According to r2SCAN with spin–orbit coupling, conduction electrons in S2Sc2Te in #71 (remark: The undoped crystal's own electrons and holes change the coefficient by 10 μV/K or more up to 10¹⁸ per cm³ at 900 K, and the second set's often at heavier doping and lower temperature too. Those values hang on the gap, and on giving electrons and holes the same relaxation time. r2SCAN usually makes a gap too narrow. HSE06 gives these bands a gap of 1.43 eV) has a maximum power factor divided by relaxation time at 300 K with a Seebeck coefficient magnitude of at least 100 μV/K of 7.4 ×10¹⁰ W/(m K² s). At the DFT-PBEsol level, CoV5 in #65 (-0.75% biaxial strain in the (001) plane) shows a volume of 12.2 A^3/atom. At the DFT-r2SCAN level, Al3RhSc3Sn2 in #189 shows a length of lattice vector a of 6.978 angstrom, a c-axis lattice parameter of 4.151 angstrom, a theoretical density of 5.276 g cm⁻³ and a mean nearest-neighbour distance of 2.690 angstrom. According to DFT-PBEsol, Li10P2Se12Si in #105 (-0.5% uniaxial strain along [100]) has an effective mass of electrons of 0.43 mₑ. At the DFT (LDA) level, Bi2CdSe2Te2 in #5 (remark: without LO-TO splitting) shows a highest Γ-point phonon frequency of 144 cm⁻¹. At the DFT-r2SCAN level, Au2BiHo5 in #140 shows a bulk modulus B of 69 GPa. According to DFT-r2SCAN, EuF5K2 in #62 has an average QTAIM charge of K of 0.89 e, an average QTAIM charge of Eu of 2.28 e and an average QTAIM charge of F of -0.81 e. At the DFT-r2SCAN level, La2Rh4Sb3 in #64 shows an unscreened Drude plasma energy of 2.48 eV, a minimum principal-axis bare plasma energy ħω_p,min of 2.06 eV, a lowest plasmon energy ħω_pl of 14.29 eV, an αs (opaque sample) of 48 %, a visible light transmittance of a 10 nm film of 29 % and a hyperbolic window width of 0.00 eV.